Simulation summary

Crystal; Space group; Functional; Remark; Result
amorphous Ge24Se60S16; -; r2SCAN+rVV10; a learned potential made the glass; "vibrational entropy S_vib at 300 K 4.64 k_B per atom; ZPVE 31.2 meV atom⁻¹"
Co2Sc3; C2/m; PBEsol+DMFT at 600 K with a fixed double counting; -; "magnetic-ion PDOS normalized to the total DOS at the poorer DMFT gap edge (0 when the gap is absent or determined by a wide band) 0.00 %; electronic heat capacity coefficient by DMFT 11.70 mJ/(mol K²)"
Ga9Co3Tb2; Cmcm; r2SCAN meta-GGA; -; "convex hull distance ΔE_hull 0.0 meV atom⁻¹; total density of states (TDOS) at E_F 0.36 per eV per atom; unrenormalized Sommerfeld coefficient γ_0 11.9 mJ/(mol K²); density 8.64 g/cm3"
In4Ru; Im-3m; r2SCAN meta-GGA; -; "convex hull distance ΔE_hull 71 meV atom⁻¹; atomisation energy per atom 3.30 eV/atom; total density of states (TDOS) at E_F 0.58 per eV per atom; unrenormalized Sommerfeld coefficient γ_0 6.80 mJ/(mol K²); density 7.75 g/cm3"
Ti5NbAl4; P4/mmm; r2SCAN meta-GGA; -; "convex hull distance ΔE_hull 92 meV atom⁻¹; atomisation energy per atom 4.72 eV/atom; total density of states (TDOS) at E_F 0.61 per eV per atom; unrenormalized Sommerfeld coefficient γ_0 14.3 mJ/(mol K²); density 4.43 g/cm3"
In3Ir2ZrY2; Amm2; r2SCAN meta-GGA; -; "convex hull distance ΔE_hull 64 meV atom⁻¹; atomisation energy per atom 5.15 eV/atom; total density of states (TDOS) at E_F 0.53 per eV per atom; unrenormalized Sommerfeld coefficient γ_0 10.00 mJ/(mol K²); density 9.42 g/cm3; formation enthalpy with spin-orbit coupling -0.724 eV/atom"
FrAuSn2; Cmcm; r2SCAN meta-GGA; -; "convex hull distance ΔE_hull 0.0 meV atom⁻¹; total density of states (TDOS) at E_F 0.19 per eV per atom; unrenormalized Sommerfeld coefficient γ_0 1.76 mJ/(mol K²); density 7.97 g/cm3; formation enthalpy with spin-orbit coupling -0.315 eV/atom"
CsCl-type RuZr; -; r2SCAN meta-GGA; -; "phonon entropy S_ph(50 K) 3.6 J/(mol K); phonon entropy S_ph(100 K) 17.8 J/(mol K); phonon entropy S_ph(200 K) 44.2 J/(mol K); phonon entropy S_ph(298 K) 62.4 J/(mol K); phonon entropy S_ph(600 K) 96.0 J/(mol K); phonon entropy S_ph(1000 K) 121.4 J/(mol K)"